DFT results

BaRh2In (P63/mmc)
functional: r²SCAN
E_f: -0.40 eV per atom

NdCo₄B (P6/mmm)
functional: r²SCAN
E_f: -0.13 eV per atom

α-TiNBr (Pmmn)
functional: r2SCAN+rVV10
E_f: -1.64 eV per atom

ordered Ta₀.₅Nb₀.₅V₂ (F4̄3m)
functional: r²SCAN
E_f: -0.09 eV per atom

MgHg₂S₃ (Cc)
functional: r2SCAN+D4
E_f: -0.72 eV per atom

Rb₂TeBr₂Cl₂I₂ (C2/m)
functional: GGA-PBEsol
E_f: -1.19 eV per atom

K₂AlF₅ (P4/mmm)
functional: r²SCAN
E_f: -3.52 eV per atom

Rb6CdF8 (Fm-3m)
functional: r²SCAN
E_f: -2.81 eV per atom

Ba₈Se₅S₂ (I4/mmm)
functional: SCAN
E_f: -2.18 eV per atom

Sn₄PSe₃ (P2/c)
functional: r2SCAN+rVV10
E_f: -0.31 eV per atom

C₂₂H₃₀Cl₄N₈Pd (P1̄)
functional: r2SCAN+rVV10
E_f: -0.13 eV per atom

MnFe₄ (C2/m)
functional: GGA-PBEsol
E_f: 0.04 eV per atom

La₂Pd₃Sb (P6₃/mmc)
functional: r²SCAN
E_f: -1.00 eV per atom

YFe2B2 (I4/mmm)
functional: GGA-PBEsol
E_f: -0.49 eV per atom

Cu2Ag2Au3Zn4 (P-3m1)
functional: r²SCAN
E_f: -0.06 eV per atom

Co4ZrTaSi4 (Cmmm)
functional: PET-OMat-S (machine-learned potential)
E_f: -0.65 eV per atom

half-Heusler DyNiSb
functional: HSEsol
E_f: -1.14 eV per atom

SnPtO₄ (Cmmm)
functional: r2SCAN+rVV10
remark: doubtful: it includes the strain energy of another functional's geometry
E_f: -1.31 eV per atom

NdMgSn (I4/mmm)
functional: r²SCAN
E_f: -0.70 eV per atom

Tl2CuAuSe4 (I-4)
functional: r2SCAN+rVV10
E_f: -0.18 eV per atom

TlY(AsO₄)₂ (I4̄m2)
functional: r²SCAN
E_f: -1.86 eV per atom

RbNaLiSb (R3m)
functional: r2SCAN+rVV10
E_f: -0.56 eV per atom

AgSnF6 (P-1)
functional: r²SCAN
E_f: -2.17 eV per atom

Sr5In (Pnma)
functional: r²SCAN
E_f: -0.21 eV per atom